Computed values

r2SCAN+rVV10 run on Ca2CoSi in Fmm2 finished: formation energy relative to the convex hull = 161 meV per atom, energy of cohesion = 3.81 eV/atom, D(EF) = 0.76 per eV per atom, Sommerfeld constant without mass enhancement = 7.12 mJ/(mol K²), D_calc = 2.69 g/cm^3
DFT-r2SCAN run on LaSi5 in Immm finished: formation energy relative to the convex hull = 220 meV per atom, energy of cohesion = 4.68 eV/atom, D(EF) = 0.44 per eV per atom, Sommerfeld constant without mass enhancement = 6.30 mJ/(mol K²), D_calc = 4.13 g/cm^3
r2SCAN+rVV10 run on CaAg2BiSb in #129 finished: formation energy relative to the convex hull = 122 meV per atom, energy of cohesion = 3.14 eV/atom, D(EF) = 0.21 per eV per atom, Sommerfeld constant without mass enhancement = 2.50 mJ/(mol K²), D_calc = 7.51 g/cm^3, formation enthalpy with spin-orbit coupling = -0.346 eV/atom
r2SCAN+rVV10 run on InSnSe2 in #166 finished: formation energy relative to the convex hull = 93 meV per atom, energy of cohesion = 3.35 eV/atom, D(EF) = 0.46 per eV per atom, Sommerfeld constant without mass enhancement = 4.32 mJ/(mol K²), D_calc = 6.32 g/cm^3, formation enthalpy with spin-orbit coupling = -0.466 eV/atom
r2SCAN+rVV10 run on K2CdSb2 in #12 finished: formation energy relative to the convex hull = 45 meV per atom, energy of cohesion = 2.25 eV/atom, D(EF) = 0.05 per eV per atom, Sommerfeld constant without mass enhancement = 0.65 mJ/(mol K²), D_calc = 4.38 g/cm^3, formation enthalpy with spin-orbit coupling = -0.496 eV/atom
DFT-r2SCAN run on Pt6Zn3Ga in #11 finished: formation energy relative to the convex hull = 45 meV per atom, energy of cohesion = 4.67 eV/atom, D(EF) = 0.35 per eV per atom, Sommerfeld constant without mass enhancement = 8.3 mJ/(mol K²), D_calc = 16.35 g/cm^3, formation enthalpy with spin-orbit coupling = -0.499 eV/atom
DFT-r2SCAN run on D022 Mn3Ge finished: formation energy relative to the convex hull = 0.0 meV per atom, energy of cohesion = 3.55 eV/atom, D(EF) = 0.48 per eV per atom, Sommerfeld constant without mass enhancement = 4.52 mJ/(mol K²), D_calc = 7.68 g/cm^3; vs expt.: Mn3Ge (phase not stated): Sommerfeld coefficient 22.48 mJ/(mol K²) (single crystal, fit over 2-15 K, low-temperature specific heat)
DFT-r2SCAN run on LaRhCuSi2 in #119 finished: formation energy relative to the convex hull = 76 meV per atom, energy of cohesion = 5.32 eV/atom, D(EF) = 0.65 per eV per atom, Sommerfeld constant without mass enhancement = 7.65 mJ/(mol K²), D_calc = 6.91 g/cm^3
r2SCAN+rVV10 run on RbTh2Se6 in Immm finished: formation energy relative to the convex hull = 0.0 meV per atom, energy of cohesion = 5.00 eV/atom, D(EF) = 0.08 per eV per atom, Sommerfeld constant without mass enhancement = 1.71 mJ/(mol K²), D_calc = 6.42 g/cm^3, formation enthalpy with spin-orbit coupling = -1.695 eV/atom
DFT-r2SCAN run on Co2NiZnN in P4/mmm finished: formation energy relative to the convex hull = 16 meV per atom, energy of cohesion = 4.16 eV/atom, D(EF) = 0.40 per eV per atom, Sommerfeld constant without mass enhancement = 4.70 mJ/(mol K²), D_calc = 8.17 g/cm^3
DFT-r2SCAN run on Sc2FeCo3 in #194 finished: formation energy relative to the convex hull = 10 meV per atom, energy of cohesion = 4.75 eV/atom, D(EF) = 0.83 per eV per atom, Sommerfeld constant without mass enhancement = 11.70 mJ/(mol K²), D_calc = 6.37 g/cm^3
DFT-r2SCAN run on SmRh3Si2 in #191 finished: formation energy relative to the convex hull = 45 meV per atom, D(EF) = 0.24 per eV per atom, Sommerfeld constant without mass enhancement = 3.36 mJ/(mol K²), D_calc = 8.86 g/cm^3